Fe2In3Ga3S12 (No. 173)
functional: DFT (r2SCAN)
cell volume V: 888.8 Å³
number of formula units Z: 2
volume per atom: 22.22 Å³

BaPdRhGe2 (I-4m2)
functional: vdW-DF3-opt1
unit cell volume: 212.6 Å³
number of formula units Z: 2

Hf6C (No. 162)
functional: DFT (r2SCAN)
unit-cell volume (Z = 1): 141.1 Å³
volume per atom: 20.16 Å³

Ca2Rh (No. 62)
functional: optB88-vdW
volume of the unit cell (12 atoms): 297.5 Å³